compound	space group	case	method	result
Zr5SnGe2	I4/mcm	119Sn Mössbauer spectrum	r²SCAN	isomeric shift of Sn referred to CaSnO3 or SnO2 1.61 mm/s; Sn Mössbauer ΔE_Q -0.24 mm/s; zz component of the Sn electric-field-gradient tensor in its principal axis system 2.91 ×10²¹ V/m²; EFG asymmetry (Sn) 0.00
Na6SnCl8	Fm-3m	Mössbauer hyperfine parameters of 119Sn	r2SCAN+rVV10	isomeric shift of Sn referred to CaSnO3 or SnO2 4.40 mm/s; Sn Mössbauer ΔE_Q 0.00 mm/s
Zr6NiSn2H10	P-62c	119Sn Mössbauer spectrum	r²SCAN	isomeric shift of Sn referred to CaSnO3 or SnO2 1.71 mm/s; Sn Mössbauer ΔE_Q -0.93 mm/s; zz component of the Sn electric-field-gradient tensor in its principal axis system 11.2 ×10²¹ V/m²; EFG asymmetry (Sn) 0.00
LaRhPdSnAs	P4/nmm	Mössbauer hyperfine parameters of 119Sn	r²SCAN	isomeric shift of Sn referred to CaSnO3 or SnO2 1.75 mm/s; Sn Mössbauer ΔE_Q -0.03 mm/s
BaAlSn	Pnma	119Sn Mössbauer spectrum	r²SCAN	isomeric shift of Sn referred to CaSnO3 or SnO2 2.00 mm/s; Sn Mössbauer ΔE_Q -0.83 mm/s; zz component of the Sn electric-field-gradient tensor in its principal axis system 9.77 ×10²¹ V/m²; EFG asymmetry (Sn) 0.35
Ca3Ag4Sn2	C2/m	Mössbauer hyperfine parameters of 119Sn	r²SCAN	isomeric shift of Sn referred to CaSnO3 or SnO2 1.96 mm/s; Sn Mössbauer ΔE_Q -1.40 mm/s; zz component of the Sn electric-field-gradient tensor in its principal axis system 16.9 ×10²¹ V/m²; EFG asymmetry (Sn) 0.03
AgCuSn2Te4	Fmm2	Mössbauer hyperfine parameters of 119Sn	r2SCAN+rVV10	isomeric shift of Sn referred to CaSnO3 or SnO2 2.66 mm/s; Sn Mössbauer ΔE_Q -0.31 mm/s; zz component of the Sn electric-field-gradient tensor in its principal axis system 3.49 ×10²¹ V/m²; EFG asymmetry (Sn) 0.63
Pd12In3Sn	P4/mmm	Mössbauer hyperfine parameters of 119Sn	r²SCAN	isomeric shift of Sn referred to CaSnO3 or SnO2 1.66 mm/s; Sn Mössbauer ΔE_Q 0.06 mm/s; zz component of the Sn electric-field-gradient tensor in its principal axis system -0.70 ×10²¹ V/m²; EFG asymmetry (Sn) 0.00